Calculated properties

At the r²SCAN level, InFeCu2S4 (No. 121) (T = 300 K) shows a lattice thermal conductivity κL in the a direction of 10 W/m-K, a κL along b of 10 W/m-K and a phonon thermal conductivity parallel to c of 10 W/m-K. At the r²SCAN level, NiCoZr4P2 (No. 6) shows a DOS at EF of 0.59 per eV per atom. According to r²SCAN, Al4PtLa (No. 63) has a plasma frequency ωp of 4.26 eV, an rms Fermi velocity ⟨v_F²⟩^(1/2) of 6.37 ×10⁵ m/s, a bulk resistivity × electron mean free path of 18.7 ×10⁻¹⁶ Ω m², a lowest free-carrier plasma energy of 2.99 eV, a maximum plasma frequency of 4.77 eV and a resistivity × MFP along the best axis of 14.2 ×10⁻¹⁶ Ω m². At the r²SCAN+D3(BJ) level, Pt5Se6Te4 (No. 156) (+2.25% [11-20] uniaxial strain) shows a lowest ω_opt(Γ) (< 0 if imaginary) of 21.54 1/cm.